Computed values

compound & symmetry & method & remark & result \\
\hline
6H-Ba3ZnSb2O9 & - & PBE0 & - & unit-cell volume 431.1 Å³; number of atoms in the cell 30 \\
MnAl5 & P-62m & optB88-vdW & - & unit cell volume 86.59 Å³; number of formula units Z 1 \\
LaOsSi3 & Fmm2 & PET-OMAD-S (machine-learned potential) & - & volume of the conventional unit cell 356.5 Å³; number of atoms in the cell 20 \\
tetragonal double perovskite Sr2CoIrO6 & - & r²SCAN & - & conventional cell volume 240.4 Å³; number of atoms in the cell 20; volume per atom 12.02 Å³ \\
Zr3Co8Ga & R3m & r²SCAN & - & unit cell volume (hexagonal axes, Z = 3) 486.0 Å³ \\
SnS & P4/nmm & MACE-MPA-0 (machine-learned potential) & doubtful: it relaxed to a cell whose proportions differ from the given one's by over 8% & volume of the unit cell (Z = 2) 109.4 Å³; volume per atom 27.36 Å³ \\
Pb2Y2ZnW2O12 & R-3 & GGA-PBEsol & - & cell volume (hexagonal axes, Z = 3) 711.1 Å³ \\
Ba2ZrBiO6 & P21/c & SevenNet-l3i5 (machine-learned potential) & doubtful & unit cell volume (20 atoms) 325.4 Å³ \\
ordered Sr0.5Ca0.5F2 & P4/mmm & GGA-PBE & - & unit cell volume 92.31 Å³; number of atoms in the cell 6; volume per atom 15.38 Å³ \\
TaZnSi2 & P4/mmm & MS1 & - & volume of the conventional unit cell 58.39 Å³; number of formula units Z 1 \\
AlSiTe3 & P-31m & HSE06+D3 & - & unit cell volume 269.9 Å³; number of atoms in the cell 10 \\
SiGe7 & P-43m & MS2 & - & unit cell volume 179.5 Å³; number of atoms in the cell 8; volume per atom 22.44 Å³ \\
Sc2InN3 & C2/m & r²SCAN & - & volume of the unit cell 283.2 Å³; number of atoms in the cell 24 \\
RhCo3 & P-6m2 & PET-OMat-S (machine-learned potential) & - & volume of the unit cell 47.38 Å³; number of atoms in the cell 4 \\
PAuF6 & Fm-3m & GGA-PBEsol & - & unit cell volume (32 atoms) 562.1 Å³ \\
Mg2InN & R-3m & r2SCAN+SOC & - & cell volume (hexagonal axes) 203.3 Å³; number of atoms in the cell 12; volume per atom 16.94 Å³ \\
LiMgGaH6 & P42nm & r²SCAN & - & unit cell volume 162.4 Å³; number of formula units Z 2; volume per atom 9.020 Å³ \\
GaInO3 & R32 & r²SCAN & - & unit cell volume (hexagonal axes, Z = 6) 336.5 Å³; volume per atom 11.22 Å³ \\
PtZn4Ag4 & Cm & GGA-PBEsol & - & unit cell volume 273.9 Å³; number of atoms in the cell 18; volume per atom 15.22 Å³ \\
RuNiAl2 & P4/mmm & SevenNet-l3i5 (machine-learned potential) & - & volume of the unit cell 52.26 Å³; number of formula units Z 1 \\
HfPt3S8 & P-3m1 & SCAN+rVV10 & - & cell volume V 232.5 Å³; number of formula units Z 1; volume per atom 19.38 Å³ \\
BaFeTeO6 & C2221 & r2SCAN+U & - & volume of the conventional unit cell 536.4 Å³; number of atoms in the cell 36 \\
BaCaCu2Ag2 & P-3m1 & r²SCAN & - & unit cell volume 144.4 Å³; number of formula units Z 1 \\
N2S3Cl2 (chlorothiodithiazyl chloride) & P21 & r2SCAN+D4 & - & cell volume V (Z = 2) 308.0 Å³; volume per atom 22.00 Å³ \\
Cs2LiInCl6 & Fm-3m & r2SCAN+rVV10 & - & unit cell volume (40 atoms) 1071 Å³ \\
ScTh3N5 & P3m1 & HSEsol & - & volume of the conventional unit cell 146.4 Å³; number of formula units Z 1 \\
cubic BaF2 & Fm-3m & PBE+D3 & - & cell volume (Z = 4) 247.6 Å³ \\
CsSbO2 & C2/c & r2SCAN+rVV10 & - & conventional cell volume (Z = 4) 369.0 Å³; volume per atom 23.06 Å³ \\
Sn3Sb6Te7Se5 & P1 & rev-vdW-DF2 & - & volume of the unit cell 637.8 Å³; number of formula units Z 1 \\
Ca5MgSe6 & Cm & GGA-PBEsol & - & unit cell volume (24 atoms) 788.9 Å³; volume per atom 32.87 Å³ \\
CuBiTiS4 & Imma & GGA-PBEsol & - & unit-cell volume (28 atoms) 564.1 Å³ \\
BaGa2O4 (barium gallate) & I-4 & r²SCAN & - & unit cell volume (Z = 2) 232.1 Å³ \\